Simulation summary

With r²SCAN, we obtain for Mg12ZnGa3 (P4/mmm) an energy above the convex hull of 46 meV atom⁻¹, a cohesive energy of 1.97 eV per atom, a N(EF) of 0.34 per eV per atom, an unenhanced Sommerfeld coefficient γ of 13.0 mJ/(mol K²) and a ρ of 2.94 g/cm3.
Calculations on half-Heusler ZrIrAs with r²SCAN, harmonic yield a first phonon band gap edge ratio from r2SCAN (upper/lower, 1 when there is no gap) of 1.09, an E_ZPE (r2SCAN) of 31.3 meV atom⁻¹ and a vibrational contribution to the entropy at 298 K using the r²SCAN functional of 97.8 J/(mol K).
With r²SCAN+U, we obtain for Cl2 Fe2 O4 Sr3 (I4/mmm) a Cv(50 K) of 55 J/(mol K), a Cv(100 K) of 140 J/(mol K), a Cv(200 K) of 214 J/(mol K), a Cv(298 K) of 242 J/(mol K), a Cv(600 K) of 265 J/(mol K) and a Cv(1000 K) of 271 J/(mol K).
With r²SCAN, we obtain for ordered MgSe0.5S0.5 (P-4m2) a Cv(50 K) of 10.8 J/(mol K), a Cv(100 K) of 24.6 J/(mol K), a Cv(200 K) of 39.8 J/(mol K), a Cv(298 K) of 44.8 J/(mol K), a Cv(600 K) of 48.6 J/(mol K) and a Cv(1000 K) of 49.4 J/(mol K).
Calculations on Co2 Sc6 Zn1 (Immm) with r²SCAN yield an energy above the convex hull of 39 meV atom⁻¹, a cohesive energy of 4.10 eV per atom, a N(EF) of 1.05 per eV per atom, an unenhanced Sommerfeld coefficient γ of 22.41 mJ/(mol K²) and a ρ of 4.32 g/cm3.
With PBEsol+DMFT, we obtain for the (110) Co1 Rh2 Ru1 surface (P4/mmm) (5.6 Å film) an electronic specific heat coefficient of 38.428 mJ/(mol K²).
Calculations on Nb8Ge (Fmmm) with r²SCAN yield an energy above the convex hull of 95 meV atom⁻¹, a cohesive energy of 6.22 eV per atom, a N(EF) of 0.83 per eV per atom, an unenhanced Sommerfeld coefficient γ of 17.55 mJ/(mol K²) and a ρ of 8.51 g/cm3.
Calculations on HfFeAl2 (Pnma) with r²SCAN yield an energy above the convex hull of 116 meV atom⁻¹, a cohesive energy of 4.86 eV per atom, a N(EF) of 0.42 per eV per atom, an unenhanced Sommerfeld coefficient γ of 3.92 mJ/(mol K²), a ρ of 7.57 g/cm3 and a ΔHf (incl. SOC) of -0.310 eV per atom.
Calculations on Mg3 Ni20 P6 (Fm-3m) with r²SCAN yield a Cv(50 K) of 125 J/(mol K), a Cv(100 K) of 345 J/(mol K), a Cv(200 K) of 563 J/(mol K), a Cv(298 K) of 641 J/(mol K), a Cv(600 K) of 702 J/(mol K) and a Cv(1000 K) of 716 J/(mol K).
With r²SCAN, we obtain for Ga20 Mo4 Te1 (I4/m) an energy above the convex hull of 26 meV atom⁻¹, a cohesive energy of 3.41 eV per atom, a N(EF) of 0.30 per eV per atom, an unenhanced Sommerfeld coefficient γ of 17.5 mJ/(mol K²), a ρ of 7.13 g/cm3 and a ΔHf (incl. SOC) of -0.149 eV per atom.
With PBEsol+DMFT, we obtain for the (110) Al1 Co1 Cu3 surface (I4mm) (3.8 Å film) an electronic specific heat coefficient of 119.55 mJ/(mol K²).
With r²SCAN, we obtain for Ba1 La1 N4 (C2) an energy above the convex hull of 31 meV atom⁻¹, a cohesive energy of 5.02 eV per atom, a N(EF) of 0.53 per eV per atom, an unenhanced Sommerfeld coefficient γ of 7.50 mJ/(mol K²) and a ρ of 5.64 g/cm3.